compound, symmetry, functional, result
Ga₅AlP₃N₃, Cm, GGA-PBE, unit-cell volume 378.3 Å³; number of formula units Z 2
CaYAuAg, F-43m, OFR2, unit cell volume (16 atoms) 363.6 Å³
Ba2La3ZnS4, I4/mmm, r2SCAN meta-GGA, cell volume 586.6 Å³; number of atoms in the cell 20
hexagonal ZnS, -, GGA-PBE, cell volume V 80.59 Å³; number of formula units Z 2; volume per atom 20.15 Å³
WCrS₂Se₂, P3m1, PET-MAD-S 1.6+D3(BJ) (machine-learned potential), volume of the unit cell (Z = 1) 110.7 Å³; volume per atom 18.46 Å³
Li₂O, Pnma, HSE06 hybrid DFT, cell volume 90.51 Å³; number of atoms in the cell 12
CoPtAl5, Cm, GGA-PBEsol, unit cell volume 199.1 Å³; number of atoms in the cell 14; volume per atom 14.22 Å³
Fe₉Al₈In₄, P1, r2SCAN meta-GGA, unit-cell volume 311.1 Å³; number of formula units Z 1